Calculated properties

With r2SCAN+rVV10, we obtain for TlBaPuCl6 (P-31c) a valence-band separation Ev1 − Ev2 within the VBM spin channel of 0.00 eV and an absolute energy difference between the majority- and minority-spin VBMs of 1.66 eV.

With r²SCAN, we obtain for a (101̄0) slab of Ag₄BaMg₆ (P6̄m2) (top layer half a plane of Ba, then Mg) a workfunction of 2.96 eV.

With r²SCAN, we obtain for Ga₅Lu₃O₁₂ garnet a Fröhlich coupling constant α for electrons of 1.51, an electron polaron stabilization energy of 103 meV, a polaron effective mass m*p (electron) of 0.43 m_0, a hole Fröhlich parameter αh of 5.22, a hole-polaron binding energy Eb of 376 meV and a hole effective mass including the polaron correction of 17 m_0.

Calculations on O₂Ru (P4₂/mnm) (uniaxially strained by +1.5% along [100]) with HSE12s yield a computed VBM–CBM gap of 0.00 eV. As measured, unstrained O2Ru (rutile, P42/mnm) has a band gap of 0 eV (metallic, no gap).

Calculations on K₂O₆PbTe (R3) with r²SCAN yield an average Bader charge of K of 0.87 e, an average Bader charge of Pb of 2.13 e, an average Bader charge of Te of 3.35 e and an average Bader charge of O of -1.20 e.

With r²SCAN, we obtain for Ce₂Ni₅Zn₂ (R3̄m) an unscreened free-electron (Drude) plasma energy of 2.14 eV, a lowest bare plasma energy over all polarisations of 1.97 eV, a lowest plasmon frequency of 13.40 eV, a localised surface plasmon Q factor (−ε1/ε2) for 633 nm light of 0.26, a solar absorptance of an opaque sample of 36 % and a light transmittance τv of a 10 nm layer of 19 %.

Calculations on Ba₃Cu₆LaO₁₄Y₂ (Fmm2) with r²SCAN yield a max. atomic-sphere spin moment ms of 0.51 μB, an avg. spin splitting (VBM − 1 eV to VBM) of 0.021 eV, an average spin splitting within 1 eV above the conduction band minimum of 0.013 eV and a min E(other magnetic orders) − min E(altermagnetic orders) of -0.3 meV per magnetic atom.

With r2SCAN+rVV10, we obtain for AuCrSe₂ (R3m) a ΔHf of -0.42 eV per atom.

Calculations on Mg₂O₈Sn₃ (P6₃mc) with HSE yield a computed smallest direct band-gap energy Eg,dir of 3.96 eV, a bandgap calculated with spin–orbit coupling (SOC) of 3.96 eV and a computed min. direct gap (incl. SOC) of 3.96 eV.

Calculations on Lu₂MgS₄ thiospinel with r2SCAN+SOC yield a SO split-off energy of 0.10 eV, a spin-orbit-induced spin splitting in the valence band of 0.00 meV, a spin-splitting parameter α of the valence band of 0.00 eV Å, an energy separation of the spin-split conduction bands of 0.00 meV and a spin-splitting strength α in the conduction band of 0.00 eV Å.

With SevenNet-0 (machine-learned potential), we obtain for Sc4NO3 (Pm-3m) a bulk elastic modulus of 186 GPa.

With HSE06+SOC, we obtain for electron carriers in Se₂Zr (R3̄m) a thermoelectric power at 900 K and a carrier density of 1e+18 cm⁻³ of -234 μV K⁻¹, a thermoelectric power at 900 K and a carrier density of 1e+19 cm⁻³ of -455 μV K⁻¹, a thermoelectric power at 900 K and a carrier density of 1e+20 cm⁻³ of -281 μV K⁻¹ and a thermoelectric power at 900 K and a carrier density of 1e+21 cm⁻³ of -117 μV K⁻¹.

Calculations on Ba₂H₃NO₆ (P6̄2m) with r²SCAN (remark: signs depend on the cell's orientation) yield a piezo coefficient d11 of -6.0 pC/N.

With GGA-PBEsol, we obtain for HfN₅Sc₅ (C2/m) (pressurized to 3 GPa) a mean atomic volume of 12.1 Å³ per atom.

With r²SCAN, we obtain for LaHfTaN3 (P21/m) a La 5d PDOS at EF (states/eV/La atom) of 0.20, a La 4f PDOS at EF (states/eV/La atom) of 0.086, a Hf 5d PDOS at EF (states/eV/Hf atom) of 0.30, a Ta 5d PDOS at EF (states/eV/Ta atom) of 0.69 and a N 2p PDOS at EF (states/eV/N atom) of 0.11.

With r²SCAN, we obtain for V3Al2B2 (Cmmm) a calculated density of 4.70 g/cc, an energy above the lowest-energy combination of other phases of 118 meV atom⁻¹, a cohesive energy (E_coh) of 5.35 eV per atom and a density of states at the Fermi level of 0.53 per eV per atom.